ZrTiTa$_2$Mo$_6$ (Amm2), biaxial ε$_∥$ = -1.5%, (001) plane; HSE06; density of states within about 0.2 eV of the Fermi level: 0.665 states/eV per atom
Y$_2$Rh$_3$Sb (P6$_3$/mmc); r2SCAN; calculated band gap: 0.00 eV
Ba$_3$SrSb$_2$O$_9$ (P$\bar{1}$), O-site vacancy, 2i site at (0.05, 0.56, 0.23), under the growth conditions most favorable for the defect; r2SCAN with HSE06 band edges (remark: further charges may be stable); formation energy with Fermi level in mid gap: 0.48 eV
Y$_2$GaSiI$_2$ (P3m1); r2SCAN+rVV10; volume: 27.8 Å³ per atom
BaAgSnTe3 (P21/m); r2SCAN+rVV10; states at Fermi level with spin-orbit coupling: 0.39 per eV per atom
BaPdGa6 (P4/mmm); r2SCAN; shear modulus: 33.8 GPa; Young's modulus: 87.1 GPa; Poisson ratio: 0.29; density: 6.80 g/cm³; hydrostatic bulk modulus: 67.9 GPa; universal anisotropy index: 0.12
ordered AgBr$_{0.5}$Cl$_{0.5}$ (Cmmm); WC; calculated band gap: 1.00 eV
SrCuPF (P4/nmm); r2SCAN+rVV10; least plasma energy over polarisations: 0.29 eV; ratio of the second-greatest to the greatest of the three principal plasma energies: 1; share of sunlight that a flat surface absorbs: 60 %; transmittance of daylight through a film 10 nm thick: 77 %; plasmonic quality −ε1/ε2 at 1064 nm: 3.83; reflectance at 1064 nm: 68 %
MnNi4Al2Si (R-3m), (01-18) surface; r2SCAN; surface energy: 1.60 J/m²
MgPt$_3$Ga$_3$ (R$\bar{3}$); r2SCAN; phonon-limited resistivity at 300 K along the best direction in r2SCAN: 25.29 μΩ cm
BiBeF$_5$ (C2/c); r2SCAN shifted to the HSE06 gap; refractive index at long wavelengths: 1.54; electronic permittivity: 2.38; refractive index at 589 nm: 1.56; birefringence at long wavelengths: 0.070; birefringence at 589 nm: 0.080; Abbe number: 40
ordered CdSe$_{0.25}$S$_{0.75}$ (Pmn2$_1$); r2SCAN with spin–orbit coupling; undoped Seebeck coefficient (a, 900 K): -624 μV/K; undoped Seebeck coefficient (b, 900 K): -635 μV/K; undoped Seebeck coefficient (c, 900 K): -665 μV/K
Cu$_3$TaTe$_3$Se (0001) (R3m), 3 Cu termination above Se, from the bulk band edges; r2SCAN+rVV10; surface electron affinity: 4.31 eV
SiGa (Amm2); r2SCAN; volume: 16.6 Å³ per atom
Mg$_3$Se$_2$S (Cc), S-site N, at the defect's most favorable μ limit; r2SCAN+rVV10 with HSE06 band edges (remark: further charges may be stable); formation energy with Fermi level at valence band top (charge +2): 2.18 eV; formation energy with Fermi level at valence band top (charge +1): 2.42 eV; formation energy with Fermi level at valence band top (charge 0): 2.02 eV; formation energy with Fermi level at valence band top (charge -1): 3.24 eV
anticotunnite Li$_2$O, O-site N; r2SCAN with HSE06 band edges; emission width at 300 K (electron capture at charge 0): 0.76 eV
MoSnTe$_4$ (Cmc2$_1$), at the lattice parameters of ZrSnTe$_4$; HSE06; net moment: 0.30 μB per atom
TbPo (Fm$\bar{3}$m); PBEsol; calculated band gap: 0.00 eV
SrSb$_2$ (Pnma); r2SCAN+rVV10; reflectance (450 nm): 53 %; reflectance (550 nm): 45 %; reflectance (633 nm): 45 %; reflectance (650 nm): 45 %
Tl$_2$SmDyS$_4$ (P2/m); r2SCAN+rVV10; mean Bader charge (Tl): 0.61 e; mean Bader charge (Sm): 1.93 e; mean Bader charge (Dy): 1.95 e; mean Bader charge (S): -1.28 e
TiCoSi (Pnma); r2SCAN; volume: 12.8 Å³ per atom
Ba$_2$Ag$_2$CoO$_2$Se$_2$ (I4/mmm); PBEsol; net moment: 0.27 μB per atom
Y4Mg3 (I4/mmm); r2SCAN (remark: metallic, and in good metals electrons carry most of the heat); bulk over shear modulus: 1.84; longitudinal sound speed: 4.53 km/s; transverse sound speed: 2.54 km/s; mean sound speed: 2.83 km/s; Debye temperature: 274 K; minimum lattice thermal conductivity: 0.57 W/(m K)
Ga$_6$B (P1); r2SCAN; net moment: 0.00 μB per atom
Pt$_6$AgIn$_8$ (R$\bar{3}$); r2SCAN; plasma frequency: 5.06 eV; rms Fermi velocity: 8.47 ×10⁵ m/s; resistivity times mean free path: 17.0 ×10⁻¹⁶ Ω m²; lowest plasma frequency: 4.58 eV; highest plasma frequency: 5.28 eV; resistivity times mean free path along best axis: 16.0 ×10⁻¹⁶ Ω m²
Ca$_4$PtSn$_3$ (Pmm2); r2SCAN; wavelength (dip in reflectance): 440 nm; reflectance (dip in reflectance): 38 %
LiNaAg$_2$Se$_2$ (P$\bar{3}$m1); PBEsol (remark: doubtful: the cell is unstable against strain in DFT); elastic constant C11: 62.79 GPa; elastic constant C12: 60.23 GPa; elastic constant C13: 17.11 GPa; elastic constant C33: 41.94 GPa; elastic constant C44: 4.56 GPa
2D heterostructure arsenene/SnSe$_2$; r2SCAN+rVV10; binding energy: 12.38 meV/Å²; spacing: 3.561 Å; interface dipole: 0.006 eV
Nb$_3$GeN (Cmcm); r2SCAN; density: 8.38 g/cm³; energy above competing phases: 28 meV/atom; cohesive energy: 6.43 eV/atom; states at Fermi level: 0.40 per eV per atom
Li2Tl2STe3 (C2), -0.5% biaxial strain in the (001) plane; HSE06; calculated smallest direct gap: 1.350 eV; energy relative to the unstrained cell: 0.216 meV/atom; mean in-plane stress, positive in tension: -0.222 GPa
2H-MoTe$_2$ (P6$_3$/mmc); r2SCAN+rVV10; density: 7.57 g/cm³; energy above competing phases: -79 meV/atom; cohesive energy: 3.98 eV/atom [measured: density 7.7 g/cm³, cohesive energy 4.05 eV per atom (heats of formation)]
HoOF (R$\bar{3}$m), electrons as charge carriers; HSE06; Seebeck coefficient at 600 K (doping 1e+18 per cm³): -720 μV/K; Seebeck coefficient at 600 K (doping 1e+19 per cm³): -522 μV/K; Seebeck coefficient at 600 K (doping 1e+20 per cm³): -323 μV/K; Seebeck coefficient at 600 K (doping 1e+21 per cm³): -129 μV/K